DFT results

## Zr16.67Si16.67O66.67 glass (at.%), Cl_O, site-to-site average
HSE results
remark: this method missed its lab check; a learned potential made the glass; only 2 of 6 sites gave a value
ε_vert(-1→0) − E_VBM: 2.21 eV
vertical (Franck–Condon) -1 → 0 transition level below the CBM: 3.36 eV

## rhombohedral lithium hexafluoroantimonate(V) in R-3, #148, Li_i
r2SCAN with HSE06 band edges results
remark: further charges may be stable
emission linewidth at 300 K for hole capture by the 0 charge state: 0.91 eV

## monoclinic Y2AlN in C2/m, #12
PET-OMat-S (machine-learned potential) results
frequency of the highest optical mode at Γ in the computed cell: 401.6 cm-1

## orthorhombic CaB2C6 in Fmm2, #42
r2SCAN+rVV10 results
magnetization M: 0.00 μB per atom

## monoclinic BaY2Mg2C3 in Pm, #6
r²SCAN results
density ρ: 3.61 g/cm³
energy above the convex hull of competing phases: 137 meV per atom
atomization energy per atom: 4.76 eV atom⁻¹
density of states at the Fermi energy: 0.57 per eV per atom

## anti-NiAs-type rhodium monoboride
HSE results
remark: without LO-TO splitting
ω_max(Γ): 576 cm-1

## orthorhombic K2NiAs2 in Cmcm, #63
r2SCAN+rVV10 results
K 3p orbital occupancy per atom: 6.0
mean energy of the filled potassium 3p states measured from the valence band edge: -15.33 eV
Ni 3d orbital occupancy per atom: 8.9
mean energy of the filled nickel 3d states measured from the valence band edge: -1.55 eV
As 4s orbital occupancy per atom: 1.7
mean energy of the filled arsenic 4s states measured from the valence band edge: -11.04 eV

## P in place of Si at the interface of HfSi2(010) on Si(001), 1.69×10¹⁴ per cm²
HSE results
remark: the contact is strongly strained; an idealized interface; the same calculation in r2SCAN failed its lab check
ΔE vs. main interface site (Si site, Si interior): 0.86 eV
ΔE (substituting for Si in Si atomic layer 3, relative to the main interface site): 0.55 eV
E(Si site, 2nd HfSi2 atomic layer) − E(main interface site): 0.15 eV
E(Si site, HfSi2 atomic layer 3) − E(main interface site): 0.00 eV
site energy when replacing silicon in the interior of HfSi2, with the main interface site taken as zero: 0.20 eV

## monoclinic Ta5Nb4Rh2 in C2/m, #12
r²SCAN results
K0: 211 GPa

## A15 Nb3Bi
r²SCAN results
enthalpy of formation: -0.05 eV atom⁻¹

## rhombohedral NaAg2InBr6 in R3, #146
r2SCAN+rVV10 results
n-type DOS effective mass: 0.34 m_e
effective conduction band density of states (300 K): 5.1e+18 per cm³
energy offset of the second conduction band from the first: 1.85 eV
effective mass of holes: 2.3 m_e
density of states effective mass of holes: 7.0 m_e
effective density of states in the valence band at 300 K: 4.7e+20 per cm³

## cubic Co3NiSi8 in Pm-3m, #221
MS-B86bl results
theoretical energy band gap: 0.00 eV

## tetragonal La2Cu2O2TeS in P4mm, #99, N_S
r2SCAN with HSE06 band edges results
remark: further charges may be stable
ε(−/0) − Ev: 0.41 eV
Ec − ε(−/0): 1.89 eV

## rhombohedral Bi2S2Se in R-3m, #166, two-dimensional crystal, 2-layer-thick film
PBEsol+D3(BJ) results
surface IP: 6.12 eV

## Li3AgGe2O6 in P21
SevenNet-0 (machine-learned potential) results
remark: doubtful: the cell and its end members may not have kept one structure
Ag2GeO3–Li2GeO3 mixing energy (P212121 endmembers as reference): 5.580 meV per atom

## rhombohedral CsAg2YCl6 in R3, #146
r2SCAN+rVV10 shifted to the HSE06 gap results
RI (long-wavelength limit): 1.81
optical dielectric constant: 3.29
589 nm refractive index: 1.85
long-wavelength birefringence: 0.010
589 nm birefringence: 0.012
reciprocal dispersive power: 33

## ErMg(100) grown on Cu3NbSe4(100)
r2SCAN+rVV10 results
shortest nearest-neighbour distance across the interface: 2.60 Å
interface dipole Δ: -1.79 eV

## Li3InAl2S6 in I-4
MVS results
remark: doubtful
hole effective mass (harmonic mean over directions): 0.869 m_e

## delafossite YCuO2 in R-3m, +2.4% biaxial strain in the (0001) plane, other dimensions held
PET-OMAD-S+D3(BJ) (machine-learned potential) results
elastic strain energy: 13.26 meV per atom
average in-plane stress (tensile positive): 5.678 GPa

## orthorhombic Ca2Zn4Ga3Al in C222, #21, In_Ga (5-fold site), 1 out of 9
GGA-PBEsol results
N(E) within ~0.4 eV of EF: 0.332 states/eV per atom

## orthorhombic MgZnTe2 in Pna2_1, #33
r2SCAN+rVV10 results
energy above the convex hull: 17 meV per atom
atomization energy per atom: 2.89 eV atom⁻¹
density ρ: 4.66 g/cm³
formation energy with SOC: -0.755 eV atom⁻¹

## orthorhombic ErMn2O5 in Pbam, #55, (010) facet, Er termination above 2 O, from the bulk band edges
r2SCAN+U results
remark: 4f levels left out
surface IP: 4.65 eV

## monoclinic Ca3B2S6 in C2/c, #15, conduction electrons
HSE06+SOC results
maximum S²σ/τ at 300 K: 11 ×10¹⁰ W/(m K² s)
maximum S²σ/τ at 600 K: 21 ×10¹⁰ W/(m K² s)
maximum S²σ/τ at 900 K: 27 ×10¹⁰ W/(m K² s)

## CoNiV2Sb4 in P-3m1
SevenNet-l3i5 (machine-learned potential) results
C44: 70.08 GPa
Hill-averaged Poisson ratio: 0.376

## paracelsian-type SrGa2Si2O8, La_Sr, at the defect's most favorable μ limit
r2SCAN with HSE06 band edges results
remark: further charges may be stable
defect formation energy of the +1 charge state for EF at the valence band edge: -3.64 eV
defect formation energy of the -1 charge state for EF at the valence band edge: 7.27 eV

## LaScO3/PbHfO3 on PbHfO3(001)
a dielectric-dependent hybrid+SOC results
valence band offset (LaScO3 relative to PbHfO3): -0.811 eV
theoretical energy gap of LaScO3: 6.088 eV
theoretical energy gap of PbHfO3: 3.484 eV

## Si0.72Y0.28O0.709N0.768 glass
r2SCAN+rVV10 results
remark: a learned potential made the glass; this method failed its lab check; its conductivities tend to be low
κAF at 600 K: 1.10 W/(m K)

## tetragonal Ag2Au3 in I4/mmm, #139
r²SCAN results
electrical resistivity at 300 K: 3.1 uOhm cm

## monolayer Bi2Se3 on Ag(111)
r2SCAN+rVV10 results
work per unit area to rigidly separate the interface: 0.761 J m⁻²
vertical distance between the monolayer and the surface: 2.561 Å
contact work function: 4.594 eV

## ZnSnP2(100)/AlP(100) heterojunction, lattice match 2
r2SCAN+rVV10 results
remark: not checked against measurements
valence band offset (ZnSnP2 relative to AlP): 0.70 eV
conduction band offset (ZnSnP2 relative to AlP): 0.11 eV

## tetragonal gadolinium pyrogermanate in P4_12_12, #92
BEEF-vdW results
theoretical minimum vertical gap between the valence and conduction bands: 3.30 eV

## monoclinic UCl3·6H2O in P2/c, #13
r2SCAN+rVV10 results
phonon free energy at 50 K: 189 meV per atom
phonon free energy at 100 K: 187 meV per atom
phonon free energy at 200 K: 177 meV per atom
phonon free energy at 298 K: 162 meV per atom
phonon free energy at 600 K: 88 meV per atom
phonon free energy at 1000 K: -53 meV per atom